Simulation summary

ordered Zr0.5Ti0.5Te2 (P2/m), atomically thin sheet, layer number N = 1
functional: DFT-LDA
cleavage energy: 0.3 J/m2

Ga2TeSe (P-3m1), sheet, 2 layers
functional: PBE+D3(BJ)
cleavage energy: 0.3 J/m2

1T-vanadium ditelluride, atomically thin sheet, layer number N = 1
functional: PBE+D3(BJ)
cleavage energy: 0.6 J/m2

CuTe2Cl (P21/c), sheet, 3 layers
functional: PBE+D3(BJ)
cleavage energy: 0.5 J/m2

MoSeTe (R3m), atomically thin sheet, layer number N = 1
functional: MACE-MPA-0+D3(BJ) (machine-learned potential)
cleavage energy: 0.6 J/m2

ordered InSe0.75S0.25 (Cm), atomically thin sheet, 2 monolayers
functional: r2SCAN+D3(BJ)
cleavage energy: 0.3 J/m2

STeW (R3m), atomically thin sheet, 2 monolayers
functional: r2SCAN+D3(BJ)-ATM
cleavage energy: 0.5 J/m2

silicon carbide (SiC) (P-6m2), atomically thin sheet, 2 monolayers
functional: rev-vdW-DF2
cleavage energy: 0.5 J/m2

carbon (C) (R-3m), atomically thin sheet, 2 monolayers
functional: r2SCAN+rVV10
cleavage energy: 0.4 J/m2

ordered Sn0.75Ge0.25O (P21), atomically thin sheet, 2 monolayers
functional: rev-vdW-DF2
cleavage energy: 0.3 J/m2

CrH2O2 (Cmc21), atomically thin sheet, 2 monolayers
functional: r2SCAN+rVV10
remark: not the ground state
cleavage energy: 0.9 J/m2

tungsten trisulfide (WS3) (P4/ncc), atomically thin sheet, 3 monolayers
functional: PET-OMat-S+D3(BJ) (machine-learned potential)
cleavage energy: 0.4 J/m2